Computed values

At the HISS level, GaAl$_4$Pt [P4/mmm] shows a unit cell volume of 105.3 Å³ and a number of formula units Z of 1.
According to DFT (r2SCAN), Co$_2$YAs$_2$ [P4/nmm] has a volume of the conventional unit cell (10 atoms) of 154.8 Å³.
According to PBEsol+U, ULi$_3$O$_4$ [I4/mmm] has a unit cell volume of 167.2 Å³ and a number of formula units Z of 2.
At the DFT (r2SCAN) level, Zn$_3$Cs$_2$S$_4$ [Ibam] shows a unit-cell volume (36 atoms) of 927.0 Å³ and a volume per atom of 25.75 Å³.